tetragonal Sc2NiAg (P4/mmm, #123)
functional: DFT-r2SCAN
cell volume V (Z = 1): 70.95 Å³
volume per atom: 17.74 Å³

orthorhombic ZnCu (Pmma, #51)
functional: DFT-PBEsol
unit-cell volume: 49.22 Å³
number of atoms in the cell: 4

Mg9Zn10SnTe20 (I-4)
functional: DFT-r2SCAN
unit cell volume: 2531 Å³
number of atoms in the cell: 80

monoclinic SiGe (Pm, #6)
functional: GFN1-xTB (tight binding)
volume of the unit cell: 184.7 Å³
number of formula units Z: 4

trigonal YCuSe2 (P3m1, #156)
functional: DFT-HSE06
unit cell volume: 93.45 Å³
number of formula units Z: 1

orthorhombic AcMgPtZn2 (Imm2, #44)
functional: DFT-r2SCAN
volume of the unit cell: 215.6 Å³
number of atoms in the cell: 10

rhombohedral PbSnO3 (R-3, #148)
functional: HSEsol+SOC
cell volume V (hexagonal axes, Z = 6): 522.5 Å³

monoclinic Bi2MnO3F3 (P21, #4)
functional: r²SCAN+rVV10
unit cell volume: 239.4 Å³
number of formula units Z: 2

tetragonal Cs2NiF5 (P4/mmm, #123)
functional: PBE+U
cell volume V (8 atoms): 177.1 Å³

orthorhombic NiRu63 (Fmm2, #42)
functional: DFT-r2SCAN
conventional cell volume (256 atoms): 3443 Å³

YNbO4 (Cmmm)
functional: DFT (LDA)
cell volume: 153.6 Å³
number of formula units Z: 2

γ-CuBr (F-43m, #216)
functional: PET-OMat-S (machine-learned potential)
unit cell volume: 185.4 Å³
number of formula units Z: 4
volume per atom: 23.18 Å³

cubic La2Ni2O7 (Fd-3m, #227)
functional: PET-MAD-S 1.6 (machine-learned potential)
unit cell volume: 1063 Å³
number of formula units Z: 8
volume per atom: 12.08 Å³

cubanite (CuFe2S3)
functional: r²SCAN+rVV10
cell volume: 434.4 Å³
number of atoms in the cell: 24

orthorhombic Ni3Ag3Au2In16 (I222, #23)
functional: DFT-HSE06
volume of the conventional unit cell: 1000 Å³
number of atoms in the cell: 48

trigonal Co3Zn2Si (P-3m1, #164)
functional: DFT-PBEsol
unit cell volume (Z = 1): 65.42 Å³